At the r2SCAN level, tetragonal Mn4N3 in P4/mmm shows a magnetic moment of 0.08 μB per atom. According to r2SCAN, Eu on Si's site in amorphous SiO2 (mean over sites) (remark: the same calculation in HSE06 failed its lab check; a learned potential made the glass) has a transition level above valence band (0/-1) of 1.59 eV and a transition level above valence band (-1/-2) of 5.86 eV. At the r2SCAN level, Zr4AlC2 in Cmcm shows a states at the Fermi level per eV per atom of its element (Zr 4d) of 0.63, a states at the Fermi level per eV per atom of its element (Al 3p) of 0.20 and a states at the Fermi level per eV per atom of its element (C 2p) of 0.11. At the HSE06 level, the Va(Ge) defect in Ge (remark: another spin is within 0.1 eV) shows a net spin moment (charge 0) of 0 μB, a net spin moment (charge -1) of 1 μB and a net spin moment (charge -2) of 2 μB. At the r2SCAN with spin–orbit coupling level, triclinic C8H23AgN2O5 in P-1 shows a valence spin splitting of 0.00 meV, a valence spin splitting coefficient α of 0.00 eV Å, a conduction spin splitting of 0.00 meV and a conduction spin splitting coefficient α of 0.00 eV Å. At the r2SCAN+U level, CoFeCrO4 in P4122 shows a nearest neighbours (Co–O) of 1.97 Å, a nearest neighbours (Cr–O) of 2.00 Å and a nearest neighbours (Fe–O) of 2.02 Å. According to r2SCAN with spin–orbit coupling, p-type carriers in monoclinic Zn2Cd2Te3Se in C2 has a Seebeck coefficient at 900 K (doping 1e+18 per cm³) of 627 μV/K, a Seebeck coefficient at 900 K (doping 1e+19 per cm³) of 431 μV/K, a Seebeck coefficient at 900 K (doping 1e+20 per cm³) of 242 μV/K and a Seebeck coefficient at 900 K (doping 1e+21 per cm³) of 97 μV/K. According to r2SCAN, YSc4Ru5 in P4/mmm has a volume of 17.0 Å³ per atom.